C15H17NO2S (P-1) was studied in r²SCAN+rVV10, where its energy above hull equals 164 meV/atom, its cohesive energy equals 4.85 eV/atom and its density equals 1.36 g/cm³.